DFT results

1. rhombohedral InAg₄Y₃S₈ in R3̄m: r2SCAN+rVV10 lattice vibrational entropy at 50 K 114 J/(mol K), lattice vibrational entropy at 100 K 258 J/(mol K), lattice vibrational entropy at 200 K 477 J/(mol K), lattice vibrational entropy at 298 K 622 J/(mol K), lattice vibrational entropy at 600 K 893 J/(mol K), lattice vibrational entropy at 1000 K 1094 J/(mol K)
2. monoclinic dicalcium aluminosilicate (Ca2Al2SiO7) in P2₁: DFT (r2SCAN) lattice vibrational entropy at 50 K 11 J/(mol K), lattice vibrational entropy at 100 K 46 J/(mol K), lattice vibrational entropy at 200 K 127 J/(mol K), lattice vibrational entropy at 298 K 199 J/(mol K), lattice vibrational entropy at 600 K 366 J/(mol K), lattice vibrational entropy at 1000 K 508 J/(mol K); vs expt.: Ca2Al2SiO7 (gehlenite, P-421m): standard entropy = 209.8 J/(mol K) (single crystal, Al/Si disordered)
3. monoclinic Cr₂P₃O₁₁ in C2/c: r2SCAN+U lattice vibrational entropy at 50 K 10 J/(mol K), lattice vibrational entropy at 100 K 45 J/(mol K), lattice vibrational entropy at 200 K 138 J/(mol K), lattice vibrational entropy at 298 K 226 J/(mol K), lattice vibrational entropy at 600 K 435 J/(mol K), lattice vibrational entropy at 1000 K 621 J/(mol K)
4. monoclinic strontium mononitride (SrN) in C2/m: DFT (r2SCAN) lattice vibrational entropy at 50 K 5.2 J/(mol K), lattice vibrational entropy at 100 K 17.8 J/(mol K), lattice vibrational entropy at 200 K 40.6 J/(mol K), lattice vibrational entropy at 298 K 57.0 J/(mol K), lattice vibrational entropy at 600 K 89.0 J/(mol K), lattice vibrational entropy at 1000 K 113.6 J/(mol K)
5. orthorhombic Ru₂Ba₅O₁₀ in C222₁: DFT (r2SCAN) lattice vibrational entropy at 50 K 54 J/(mol K), lattice vibrational entropy at 100 K 158 J/(mol K), lattice vibrational entropy at 200 K 333 J/(mol K), lattice vibrational entropy at 298 K 464 J/(mol K), lattice vibrational entropy at 600 K 733 J/(mol K), lattice vibrational entropy at 1000 K 942 J/(mol K)
6. triclinic Ho₂CuS₂O₁₄Te₂ in P1̄: DFT (r2SCAN) lattice vibrational entropy at 50 K 36 J/(mol K), lattice vibrational entropy at 100 K 122 J/(mol K), lattice vibrational entropy at 200 K 286 J/(mol K), lattice vibrational entropy at 298 K 420 J/(mol K), lattice vibrational entropy at 600 K 714 J/(mol K), lattice vibrational entropy at 1000 K 962 J/(mol K)
7. YAg3Te3 in R-3: r2SCAN+rVV10 lattice vibrational entropy at 50 K 74.9 J/(mol K), lattice vibrational entropy at 100 K 163.1 J/(mol K), lattice vibrational entropy at 200 K 273.7 J/(mol K), lattice vibrational entropy at 298 K 340.9 J/(mol K), lattice vibrational entropy at 600 K 462.0 J/(mol K), lattice vibrational entropy at 1000 K 550.9 J/(mol K)
8. tetragonal TiCr₂O₄ in I4₁/amd: r2SCAN+U lattice vibrational entropy at 50 K 10.5 J/(mol K), lattice vibrational entropy at 100 K 36.4 J/(mol K), lattice vibrational entropy at 200 K 92.4 J/(mol K), lattice vibrational entropy at 298 K 140.7 J/(mol K), lattice vibrational entropy at 600 K 245.0 J/(mol K), lattice vibrational entropy at 1000 K 329.7 J/(mol K)
9. Zn2SiSe4 in I-42m: DFT (r2SCAN) lattice vibrational entropy at 50 K 30.8 J/(mol K), lattice vibrational entropy at 100 K 87.5 J/(mol K), lattice vibrational entropy at 200 K 177.1 J/(mol K), lattice vibrational entropy at 298 K 239.4 J/(mol K), lattice vibrational entropy at 600 K 355.6 J/(mol K), lattice vibrational entropy at 1000 K 443.8 J/(mol K)
10. BaGdAgS3 in Cmcm: r2SCAN+rVV10 lattice vibrational entropy at 50 K 30.6 J/(mol K), lattice vibrational entropy at 100 K 83.4 J/(mol K), lattice vibrational entropy at 200 K 164.4 J/(mol K), lattice vibrational entropy at 298 K 219.0 J/(mol K), lattice vibrational entropy at 600 K 320.4 J/(mol K), lattice vibrational entropy at 1000 K 396.0 J/(mol K)
11. MgZn2TeO6 in C2/c: DFT (r2SCAN) lattice vibrational entropy at 50 K 10 J/(mol K), lattice vibrational entropy at 100 K 41 J/(mol K), lattice vibrational entropy at 200 K 113 J/(mol K), lattice vibrational entropy at 298 K 179 J/(mol K), lattice vibrational entropy at 600 K 326 J/(mol K), lattice vibrational entropy at 1000 K 447 J/(mol K)
12. cubic thulium dititanate (Tm2Ti2O7) in Fd3̄m: DFT (r2SCAN) lattice vibrational entropy at 50 K 32 J/(mol K), lattice vibrational entropy at 100 K 78 J/(mol K), lattice vibrational entropy at 200 K 168 J/(mol K), lattice vibrational entropy at 298 K 245 J/(mol K), lattice vibrational entropy at 600 K 411 J/(mol K), lattice vibrational entropy at 1000 K 546 J/(mol K)
13. hexagonal Ru₃W in P6₃/mmc: DFT (r2SCAN) lattice vibrational entropy at 50 K 8.4 J/(mol K), lattice vibrational entropy at 100 K 37.6 J/(mol K), lattice vibrational entropy at 200 K 90.8 J/(mol K), lattice vibrational entropy at 298 K 127.2 J/(mol K), lattice vibrational entropy at 600 K 194.4 J/(mol K), lattice vibrational entropy at 1000 K 245.2 J/(mol K)
14. rhombohedral ordered Ga₁.₅Al₀.₅O₃ in R3̄: DFT (r2SCAN) lattice vibrational entropy at 50 K 2.0 J/(mol K), lattice vibrational entropy at 100 K 12.0 J/(mol K), lattice vibrational entropy at 200 K 43.0 J/(mol K), lattice vibrational entropy at 298 K 74.0 J/(mol K), lattice vibrational entropy at 600 K 146.0 J/(mol K), lattice vibrational entropy at 1000 K 206.5 J/(mol K)
15. scheelite holmium vanadate (HoVO4): DFT (r2SCAN) lattice vibrational entropy at 50 K 6.6 J/(mol K), lattice vibrational entropy at 100 K 27.6 J/(mol K), lattice vibrational entropy at 200 K 73.8 J/(mol K), lattice vibrational entropy at 298 K 114.0 J/(mol K), lattice vibrational entropy at 600 K 201.0 J/(mol K), lattice vibrational entropy at 1000 K 273.0 J/(mol K)
16. Sr3BN3 in P4/mmm: DFT (r2SCAN) lattice vibrational entropy at 50 K 14.7 J/(mol K), lattice vibrational entropy at 100 K 53.9 J/(mol K), lattice vibrational entropy at 200 K 124.6 J/(mol K), lattice vibrational entropy at 298 K 177.1 J/(mol K), lattice vibrational entropy at 600 K 282.1 J/(mol K), lattice vibrational entropy at 1000 K 366.1 J/(mol K)
17. rhombohedral LiMn₃H₆Se₈O₂₄ in R3̄: r2SCAN+U lattice vibrational entropy at 50 K 84 J/(mol K), lattice vibrational entropy at 100 K 244 J/(mol K), lattice vibrational entropy at 200 K 546 J/(mol K), lattice vibrational entropy at 298 K 798 J/(mol K), lattice vibrational entropy at 600 K 1357 J/(mol K), lattice vibrational entropy at 1000 K 1831 J/(mol K)
18. orthorhombic SnTi₃: DFT (r2SCAN) lattice vibrational entropy at 50 K 8.4 J/(mol K), lattice vibrational entropy at 100 K 35.6 J/(mol K), lattice vibrational entropy at 200 K 87.2 J/(mol K), lattice vibrational entropy at 298 K 123.2 J/(mol K), lattice vibrational entropy at 600 K 190.4 J/(mol K), lattice vibrational entropy at 1000 K 240.8 J/(mol K)
19. orthorhombic magnesium telluride (MgTe) in Pmmn: r2SCAN+rVV10 lattice vibrational entropy at 50 K 16.2 J/(mol K), lattice vibrational entropy at 100 K 34.0 J/(mol K), lattice vibrational entropy at 200 K 60.8 J/(mol K), lattice vibrational entropy at 298 K 79.0 J/(mol K), lattice vibrational entropy at 600 K 112.8 J/(mol K), lattice vibrational entropy at 1000 K 138.0 J/(mol K); vs expt.: MgTe (phase not stated): standard entropy = 74.5 J/(mol K) (298 K)
20. monoclinic SnRhCa₂O₆ in P2₁/c: DFT (r2SCAN) lattice vibrational entropy at 50 K 8 J/(mol K), lattice vibrational entropy at 100 K 40 J/(mol K), lattice vibrational entropy at 200 K 121 J/(mol K), lattice vibrational entropy at 298 K 192 J/(mol K), lattice vibrational entropy at 600 K 345 J/(mol K), lattice vibrational entropy at 1000 K 467 J/(mol K)
21. monoclinic barium bromate (Ba(BrO3)2) in C2/c: DFT (r2SCAN) lattice vibrational entropy at 50 K 31.5 J/(mol K), lattice vibrational entropy at 100 K 86.4 J/(mol K), lattice vibrational entropy at 200 K 172.8 J/(mol K), lattice vibrational entropy at 298 K 237.6 J/(mol K), lattice vibrational entropy at 600 K 371.7 J/(mol K), lattice vibrational entropy at 1000 K 480.6 J/(mol K); vs expt.: Ba(BrO3)2 (phase not stated): standard entropy = 243 J/(mol K) (298 K)
22. sibirskite (CaBO₃H): DFT (r2SCAN) lattice vibrational entropy at 50 K 4.2 J/(mol K), lattice vibrational entropy at 100 K 19.2 J/(mol K), lattice vibrational entropy at 200 K 54.6 J/(mol K), lattice vibrational entropy at 298 K 84.6 J/(mol K), lattice vibrational entropy at 600 K 154.8 J/(mol K), lattice vibrational entropy at 1000 K 219.0 J/(mol K)
23. triclinic silver(II) pyrosulfate (AgS2O7) in P1̄: DFT (r2SCAN) lattice vibrational entropy at 50 K 27 J/(mol K), lattice vibrational entropy at 100 K 70 J/(mol K), lattice vibrational entropy at 200 K 142 J/(mol K), lattice vibrational entropy at 298 K 201 J/(mol K), lattice vibrational entropy at 600 K 333 J/(mol K), lattice vibrational entropy at 1000 K 448 J/(mol K)
24. Zr5GaSn3 in P63/mcm: DFT (r2SCAN) lattice vibrational entropy at 50 K 29.7 J/(mol K), lattice vibrational entropy at 100 K 107.1 J/(mol K), lattice vibrational entropy at 200 K 232.2 J/(mol K), lattice vibrational entropy at 298 K 315.9 J/(mol K), lattice vibrational entropy at 600 K 468.9 J/(mol K), lattice vibrational entropy at 1000 K 582.3 J/(mol K)
25. Ca3AlAs3 in Pnma: DFT (r2SCAN) lattice vibrational entropy at 50 K 19.6 J/(mol K), lattice vibrational entropy at 100 K 72.8 J/(mol K), lattice vibrational entropy at 200 K 164.5 J/(mol K), lattice vibrational entropy at 298 K 227.5 J/(mol K), lattice vibrational entropy at 600 K 345.1 J/(mol K), lattice vibrational entropy at 1000 K 433.3 J/(mol K)
26. monoclinic FeNiS₄ in P2₁/c: DFT (r2SCAN) lattice vibrational entropy at 50 K 3.0 J/(mol K), lattice vibrational entropy at 100 K 22.2 J/(mol K), lattice vibrational entropy at 200 K 76.8 J/(mol K), lattice vibrational entropy at 298 K 123.6 J/(mol K), lattice vibrational entropy at 600 K 219.0 J/(mol K), lattice vibrational entropy at 1000 K 293.4 J/(mol K)
27. tetragonal Ho₄Na₅Si₄O₁₆F in I4̄: DFT (r2SCAN) lattice vibrational entropy at 50 K 39 J/(mol K), lattice vibrational entropy at 100 K 153 J/(mol K), lattice vibrational entropy at 200 K 399 J/(mol K), lattice vibrational entropy at 298 K 600 J/(mol K), lattice vibrational entropy at 600 K 1035 J/(mol K), lattice vibrational entropy at 1000 K 1395 J/(mol K)
28. CsAgH2 in I-42d: DFT (r2SCAN) lattice vibrational entropy at 50 K 29.6 J/(mol K), lattice vibrational entropy at 100 K 62.0 J/(mol K), lattice vibrational entropy at 200 K 105.6 J/(mol K), lattice vibrational entropy at 298 K 135.2 J/(mol K), lattice vibrational entropy at 600 K 193.2 J/(mol K), lattice vibrational entropy at 1000 K 240.0 J/(mol K)
29. Pb4Cu(SO4)2(OH)6 in P-1: DFT (r2SCAN) lattice vibrational entropy at 50 K 84 J/(mol K), lattice vibrational entropy at 100 K 208 J/(mol K), lattice vibrational entropy at 200 K 408 J/(mol K), lattice vibrational entropy at 298 K 564 J/(mol K), lattice vibrational entropy at 600 K 913 J/(mol K), lattice vibrational entropy at 1000 K 1210 J/(mol K)
30. orthorhombic TiMnSr₄O₈ in Cmmm: r2SCAN+U lattice vibrational entropy at 50 K 15 J/(mol K), lattice vibrational entropy at 100 K 71 J/(mol K), lattice vibrational entropy at 200 K 196 J/(mol K), lattice vibrational entropy at 298 K 300 J/(mol K), lattice vibrational entropy at 600 K 517 J/(mol K), lattice vibrational entropy at 1000 K 687 J/(mol K)
31. monoclinic CrTlF₄ in C2/c: r2SCAN+U lattice vibrational entropy at 50 K 30.0 J/(mol K), lattice vibrational entropy at 100 K 67.8 J/(mol K), lattice vibrational entropy at 200 K 130.2 J/(mol K), lattice vibrational entropy at 298 K 177.6 J/(mol K), lattice vibrational entropy at 600 K 273.0 J/(mol K), lattice vibrational entropy at 1000 K 347.4 J/(mol K)
32. monoclinic PdSiSeS₂ in C2/m: r2SCAN+rVV10 lattice vibrational entropy at 50 K 15.0 J/(mol K), lattice vibrational entropy at 100 K 44.5 J/(mol K), lattice vibrational entropy at 200 K 97.5 J/(mol K), lattice vibrational entropy at 298 K 138.0 J/(mol K), lattice vibrational entropy at 600 K 218.5 J/(mol K), lattice vibrational entropy at 1000 K 281.0 J/(mol K)